Computed values

Calculations on Fe2(C2O4)(HPO4)2·2H2O (space group P-1) with r2SCAN+U+rVV10 yield a m_e* (DOS) of 25 m₀, a N_c at room temperature of 3.2e+21 cm⁻³, a splitting between the lowest CB and the next like-spin CB of 0.02 eV, an effective mass of a hole (m*_h) of 20 m₀, a hole mass m_h along the layers of 16 m₀ and a m*_DOS,h of 20 m₀.
Calculations on Rb2LiLuSb2 (space group Ibam) with r2SCAN+rVV10 yield a m_e* (DOS) of 2.3 m₀, a N_c at room temperature of 9e+19 cm⁻³, an energy of the next conduction band above the lowest one of 0.18 eV, an effective mass of a hole (m*_h) of 0.83 m₀, a m*_DOS,h of 1.5 m₀ and an effective density of states in the valence band at room temperature of 4.8e+19 cm⁻³.